{"formula": "CoAl2", "sg": "#225", "xc": "DFT (PBEsol)", "unit-cell volume [Å³]": 175.7, "number of atoms in the cell": 12, "volume per atom [Å³]": 14.64}
{"formula": "NbOsSi", "sg": "#62", "xc": "DFT (r2SCAN)", "cell volume [Å³]": 178.9, "number of formula units Z": 4}
{"formula": "hexagonal close-packed elemental sodium", "xc": "DFT (PBE)", "cell volume V (2 atoms) [Å³]": 73.80, "volume per atom [Å³]": 36.90}
{"formula": "K3LuGe2O7", "sg": "P63/mmc", "xc": "DFT (r2SCAN)", "volume of the unit cell [Å³]": 436.3, "number of atoms in the cell": 26}
{"formula": "W4(N2)(N3Br)(N3)22", "sg": "#1", "xc": "HSE06+D3", "unit-cell volume [Å³]": 1217, "number of formula units Z": 1, "volume per atom [Å³]": 16.01}
{"formula": "barium disulfide", "sg": "#65", "xc": "PBE+D3(BJ)", "unit cell volume [Å³]": 169.2, "number of formula units Z": 2}
{"formula": "MoWSe4", "sg": "P-6m2", "xc": "DFT (LDA)", "conventional cell volume [Å³]": 116.8, "number of atoms in the cell": 6}
{"formula": "Sr2Cu2ZnO2Se2", "sg": "#139", "xc": "DFT (PBEsol)", "unit-cell volume [Å³]": 293.6, "number of atoms in the cell": 18, "volume per atom [Å³]": 16.31}
{"formula": "MgAgSe2O6", "sg": "#12", "xc": "SevenNet-l3i5 (machine-learned potential)", "cell volume [Å³]": 315.6, "number of formula units Z": 2}
{"formula": "CoNi2Cu2", "sg": "#160", "xc": "SevenNet-l3i5 (machine-learned potential)", "unit cell volume (hexagonal axes, 15 atoms) [Å³]": 169.4}
{"formula": "Pb2ZrTiO6", "sg": "I4mm", "xc": "DFT (PBEsol)", "cell volume V [Å³]": 266.3, "number of atoms in the cell": 20}
{"formula": "TlSbO2", "sg": "#13", "xc": "r2SCAN+rVV10", "unit-cell volume [Å³]": 156.7, "number of formula units Z": 2}
{"formula": "NaYPt2", "sg": "#225", "xc": "DFT (r2SCAN)", "unit-cell volume (16 atoms) [Å³]": 309.0, "volume per atom [Å³]": 19.31}
{"formula": "PbCaSn2O6", "sg": "#123", "xc": "SevenNet-0 (machine-learned potential)", "cell volume V [Å³]": 137.1, "number of formula units Z": 1, "volume per atom [Å³]": 13.71}
{"formula": "YBi3S6", "sg": "R-3m", "xc": "r2SCAN+rVV10", "cell volume (hexagonal axes) [Å³]": 1561, "number of atoms in the cell": 60}
{"formula": "Ni2SiO4", "sg": "Fd-3m", "xc": "MACE-MPA-0 (machine-learned potential)", "unit cell volume (56 atoms) [Å³]": 539.4}